r2SCANh predicts that Pd2ZrSn (Fm-3m) has a ΔH_f of -0.82 eV/atom.